tetragonal Mn₂Sr₂OTe₂F₂ (space group I4/mmm, No. 139)
functional: DFT-PBEsol
volume of the unit cell: 346.3 Å³
number of formula units Z: 2

tetragonal CrTi₇ (space group I4/mmm, No. 139)
functional: r²SCAN+rVV10
volume of the unit cell (Z = 2): 258.6 Å³
volume per atom: 16.16 Å³

SnGeSeTe (space group Pmn21)
functional: rev-vdW-DF2
volume of the unit cell: 223.6 Å³
number of atoms in the cell: 8
volume per atom: 27.96 Å³

tetragonal ZnFe₂MgGe₂ (space group P4/nmm, No. 129)
functional: DFT-r2SCAN
volume of the unit cell (12 atoms): 182.8 Å³

orthorhombic Th₂Si₃Te (space group Ama2, No. 40)
functional: r²SCAN+rVV10
volume of the unit cell: 587.5 Å³
number of atoms in the cell: 24

orthorhombic ZnBaF₄ (space group Cmc2₁, No. 36)
functional: rVV10
volume of the unit cell (Z = 4): 364.8 Å³
volume per atom: 15.20 Å³

GePb4C (space group Cm)
functional: DFT-HSE06
volume of the unit cell (12 atoms): 359.4 Å³

monoclinic VScP₂O₈ (space group C2/m, No. 12)
functional: DFT-PBEsol
volume of the unit cell (Z = 2): 267.8 Å³
volume per atom: 11.16 Å³